At the r²SCAN+rVV10 level, C<sub>20</sub>H<sub>20</sub>N<sub>10</sub>NiO<sub>2</sub>S<sub>4</sub> (No. 2) shows a field gradient Vzz (Ni) of -15.7 ×10²¹ V/m², a field gradient's asymmetry (Ni) of 0.33, a quadrupole coupling size (Ni) of 61.3 MHz, a highest NQR line (Ni) of 31.2 MHz, a field gradient Vzz (O) of -13.9 ×10²¹ V/m² and a field gradient's asymmetry (O) of 0.27. According to HSE, a Sb substitutional on Se (SbSe) in W<sub>3</sub>Se<sub>2</sub>Te<sub>4</sub> (No. 187) (1 in 8) has a computed widest gap near the Fermi level of 0.737 eV and a computed gap between filled and empty levels of 0.000 eV. At the r²SCAN+rVV10 level, BaAs2 (Pc) shows a mean Bader charge (Ba) of 1.35 e and a mean Bader charge (As) of -0.67 e. According to r²SCAN, SrSn(PO<sub>4</sub>)<sub>2</sub> (No. 15) has a nearest neighbours (P–O) of 1.51 Å, a nearest neighbours (Sn–O) of 2.00 Å and a nearest neighbours (Sr–O) of 2.61 Å. At the r²SCAN level, BeF2 (P6222) shows an electrons per atom (filled shells, F 2p) of 5.6 and a band centre from the valence band top (filled shells, F 2p) of -1.74 eV. According to LDA, a Br substitutional on Te (BrTe) (next to 3 Sc) in Sc<sub>2</sub>GeSb<sub>2</sub>Te<sub>7</sub> (No. 164) (1 in 21) (remark: doubtful) has a net spin moment of the cell of 0.000 μB and a largest spin moment on one atom of 0.000 μB. According to HSE, Ca<sub>6</sub>PtO<sub>8</sub> (No. 225) has a computed least direct gap of 3.59 eV, a computed band gap with spin-orbit coupling of 3.45 eV and a computed least direct gap with spin-orbit coupling of 3.45 eV. At the HSE06+SOC level, Zr<sub>2</sub>RuPtSb<sub>2</sub> (No. 122) shows a undoped conductivity over relaxation time (a, 900 K) of 0.00061 ×10¹⁸ per Ω m s and a undoped conductivity over relaxation time (c, 900 K) of 0.00039 ×10¹⁸ per Ω m s.